DFT results

[r2SCAN+U+rVV10] FeCl2·2H2O in C2/m: splitting between the top valence band and the next same-spin band = 0.79 eV
[SevenNet-l3i5 (machine-learned potential)] Ta2RuCo2Ni3 in Amm2: compression modulus = 225 GPa
[r2SCAN+rVV10] Sb4PTe7 in P-3m1: Re ε_r at 633 nm wavelength = -20, ε_2 at 633 nm = 46
[mBEEF] BaYNO in Pca21 (remark: doubtful): harmonic average of the effective mass of holes over crystal directions = 1.599 m0
[DFT-HSE06] Tb2Sn2O7 in Fd-3m: electronic contribution to the dielectric constant = 3.87, refractive index = 1.97, birefringence = 0.000, R (below E_g) = 0.106, electronic polarisability = 16.5 Å³ per formula unit
[r2SCAN with HSE06 band edges] TiFeIrAl in F-43m, B_Al, in the growth that favours it most: formation energy ΔE_f with the Fermi level at the center of the bandgap = 2.89 eV
[DFT-HSE06] K2MnP2S6 in P21/c: calculated lowest direct bandgap = 3.52 eV
[DFT-HSE06] SrAg2PbS4 in I-42m, -0.75% uniaxial strain along [100]: calculated bandgap energy = 0.00 eV
[DFT-HSE06] ZrMoZn4 in F-43m (remark: without LO-TO splitting): ω_max(Γ) = 321 cm-1
[DFT-r2SCAN] AgSe in C2/c: unscreened plasma frequency = 4.54 eV, Fermi-surface rms average of v_F = 7.24 ×10⁵ m/s, ρ_0λ product = 18.1 ×10⁻¹⁶ Ω m², min. plasma freq. = 2.49 eV, highest plasma frequency ω_p in any direction = 6.91 eV, resistivity scaling figure of merit ρλ for the best axis = 8.21 ×10⁻¹⁶ Ω m²
[HSE06+D3(BJ)] Hg3GeO4 in P1, +0.75% biaxial strain in the (100) plane: calculated minimum direct band gap = 3.244 eV
[DFT-r2SCAN] Ca3Ag6In5 in Immm: ρλ figure of merit along the worst transport axis = 19.7 ×10⁻¹⁶ Ω m²
[DFT-r2SCAN] TiZn5 in Cmmm: unscreened plasma frequency = 3.99 eV, Fermi-surface rms average of v_F = 4.82 ×10⁵ m/s, ρ_0λ product = 16.8 ×10⁻¹⁶ Ω m², min. plasma freq. = 3.71 eV, highest plasma frequency ω_p in any direction = 4.42 eV, resistivity scaling figure of merit ρλ for the best axis = 13.9 ×10⁻¹⁶ Ω m²
[DFT-r2SCAN] Zr5CuZn4 in P4/mmm (remark: metallic, and in good metals electrons carry most of the heat): Pugh ratio (K/G) = 2.87, longitudinal speed of sound = 4.87 km/s, transverse speed of sound = 2.37 km/s, mean sound velocity v_m = 2.67 km/s, θ_D = 302 K, minimal lattice thermal conductivity (k_min) = 0.78 W/m·K
[DFT-r2SCAN] Ag3Co4Si4 in I-43m: formation energy = 0.01 eV atom⁻¹
[r2SCAN with HSE06 band edges] zircon-type ScPO4 in I41/amd, N on O's site: zero-phonon line (ZPL) for electron capture at q = 0 = 4.12 eV